Calculated properties

BaRhH2 in Cmcm, orthorhombic by r²SCAN+rVV10 -> magnetic moment 0.22 μB/formula unit
CuBe2AlTe4 in Pmn21, orthorhombic by HSE06+D3 -> magnetic moment 0.00 μB/formula unit
LaGdO2 in R-3m by r²SCAN+rVV10 -> magnetic moment 0.00 μB/formula unit
Sc3MnCu2Pb3 in Amm2, orthorhombic by vdW-DF (remark: another spin order may be lower) -> magnetic moment 3.83 μB/formula unit
Sc2TiSnO6 in R-3 by r²SCAN+rVV10 -> magnetic moment 0.00 μB/formula unit
MgBeTe2 in I-42d, tetragonal by HSEsol -> magnetic moment 0.00 μB/formula unit
LiMn3Nb8O16 in P2, monoclinic by DFT (r2SCAN) (remark: the magnetic order is undecided) -> magnetic moment 14.66 μB/formula unit
beta-Co2As2O7 in C2/m by r²SCAN+rVV10 (remark: other calculations of this phase find no net moment) -> magnetic moment 6.00 μB/formula unit
kagome Fe3Sn2 in R-3m, rhombohedral by r²SCAN+rVV10 -> magnetic moment 7.19 μB/formula unit
La3SnC in Pm-3m, cubic by DFT (r2SCAN) -> magnetic moment 0.00 μB/formula unit
NaFe2As2 in I4/mmm, tetragonal by DFT (PBE) (remark: doubtful; other calculations of this phase find no net moment) -> magnetic moment 2.67 μB/formula unit
Ba16AcCu7TaTe7O48 in P4/m, tetragonal by r²SCAN+U -> magnetic moment 0.00 μB/formula unit